{"formula": "Ba-Ga-Bi compound Ba₂GaBi₅", "sg": "I4mm", "xc": "r2SCAN+rVV10", "remark": "metallic, and in good metals electrons carry most of the heat", "longitudinal acoustic velocity [km/s]": 2.04, "transverse sound velocity [km/s]": 1.10, "average sound speed v_avg [km/s]": 1.23, "T_Debye [K]": 112, "lower limit of lattice thermal conductivity [W m-1 K-1]": 0.22}